* cubic Zr₆Pd₇Al₁₆ (space group Fm3̄m): r²SCAN Cv(50 K) 128 J/(mol K), Cv(100 K) 357 J/(mol K), Cv(200 K) 577 J/(mol K), Cv(298 K) 650 J/(mol K), Cv(600 K) 705 J/(mol K), Cv(1000 K) 716 J/(mol K)
* T-phase Mg₃Mn₂Al₁₈: r²SCAN Cv(50 K) 69 J/(mol K), Cv(100 K) 260 J/(mol K), Cv(200 K) 451 J/(mol K), Cv(298 K) 513 J/(mol K), Cv(600 K) 557 J/(mol K), Cv(1000 K) 568 J/(mol K)
* hexagonal LaZnAl₁₁O₁₉ (space group P6₃mc): r²SCAN Cv(50 K) 29 J/(mol K), Cv(100 K) 122 J/(mol K), Cv(200 K) 358 J/(mol K), Cv(298 K) 522 J/(mol K), Cv(600 K) 707 J/(mol K), Cv(1000 K) 765 J/(mol K)
* ZnMnSe2 (space group P3m1): r²SCAN Cv(50 K) 34.4 J/(mol K), Cv(100 K) 66.8 J/(mol K), Cv(200 K) 89.2 J/(mol K), Cv(298 K) 94.8 J/(mol K), Cv(600 K) 98.4 J/(mol K), Cv(1000 K) 99.2 J/(mol K)
* tetragonal Y₂MnO₄(AsO₄) (space group I4̄m2): r2SCAN+U Cv(50 K) 31 J/(mol K), Cv(100 K) 97 J/(mol K), Cv(200 K) 180 J/(mol K), Cv(298 K) 222 J/(mol K), Cv(600 K) 272 J/(mol K), Cv(1000 K) 289 J/(mol K)
* rhombohedral ordered Mg₀.₇₅Zn₀.₂₅O (space group R3̄m): r²SCAN Cv(50 K) 2.2 J/(mol K), Cv(100 K) 10.8 J/(mol K), Cv(200 K) 29.0 J/(mol K), Cv(298 K) 38.0 J/(mol K), Cv(600 K) 46.4 J/(mol K), Cv(1000 K) 48.6 J/(mol K)
* orthorhombic CuHgSeCl (space group Pbam): r²SCAN Cv(50 K) 49.2 J/(mol K), Cv(100 K) 75.2 J/(mol K), Cv(200 K) 91.6 J/(mol K), Cv(298 K) 96.0 J/(mol K), Cv(600 K) 98.8 J/(mol K), Cv(1000 K) 99.6 J/(mol K)
* Zn3WN4 (space group Pmn21): r²SCAN Cv(50 K) 28.0 J/(mol K), Cv(100 K) 70.4 J/(mol K), Cv(200 K) 120.8 J/(mol K), Cv(298 K) 149.6 J/(mol K), Cv(600 K) 183.2 J/(mol K), Cv(1000 K) 192.8 J/(mol K)
* marcasite-type RuSb₂ (space group Pnnm): r²SCAN Cv(50 K) 19.5 J/(mol K), Cv(100 K) 48.0 J/(mol K), Cv(200 K) 66.3 J/(mol K), Cv(298 K) 70.8 J/(mol K), Cv(600 K) 73.8 J/(mol K), Cv(1000 K) 74.4 J/(mol K)
* tetragonal Ba₃Sn₂ (space group P4₃2₁2): r²SCAN Cv(50 K) 84.5 J/(mol K), Cv(100 K) 112.0 J/(mol K), Cv(200 K) 121.0 J/(mol K), Cv(298 K) 123.0 J/(mol K), Cv(600 K) 124.5 J/(mol K), Cv(1000 K) 124.5 J/(mol K)
* tetragonal GaOF (space group P4₁2₁2): r²SCAN Cv(50 K) 7.8 J/(mol K), Cv(100 K) 23.7 J/(mol K), Cv(200 K) 45.9 J/(mol K), Cv(298 K) 57.3 J/(mol K), Cv(600 K) 69.3 J/(mol K), Cv(1000 K) 72.6 J/(mol K)
* Ba2YFeO5 (space group P21/c): r2SCAN+U Cv(50 K) 47.7 J/(mol K), Cv(100 K) 104.4 J/(mol K), Cv(200 K) 163.8 J/(mol K), Cv(298 K) 189.0 J/(mol K), Cv(600 K) 214.2 J/(mol K), Cv(1000 K) 220.5 J/(mol K)
* orthorhombic PrPtAl (space group Pnma): r²SCAN Cv(50 K) 30.3 J/(mol K), Cv(100 K) 52.5 J/(mol K), Cv(200 K) 67.2 J/(mol K), Cv(298 K) 71.1 J/(mol K), Cv(600 K) 73.8 J/(mol K), Cv(1000 K) 74.4 J/(mol K)
* monoclinic Ba₂LaPaO₆ (space group P2₁/c): r²SCAN Cv(50 K) 63 J/(mol K), Cv(100 K) 128 J/(mol K), Cv(200 K) 193 J/(mol K), Cv(298 K) 218 J/(mol K), Cv(600 K) 240 J/(mol K), Cv(1000 K) 246 J/(mol K)
* Ba2SrTeO6 (space group C2/m): r²SCAN Cv(50 K) 57 J/(mol K), Cv(100 K) 111 J/(mol K), Cv(200 K) 172 J/(mol K), Cv(298 K) 203 J/(mol K), Cv(600 K) 235 J/(mol K), Cv(1000 K) 244 J/(mol K)
* TaO(AsO4) (space group P4/n): r²SCAN Cv(50 K) 18.2 J/(mol K), Cv(100 K) 51.8 J/(mol K), Cv(200 K) 98.7 J/(mol K), Cv(298 K) 124.6 J/(mol K), Cv(600 K) 156.8 J/(mol K), Cv(1000 K) 167.3 J/(mol K)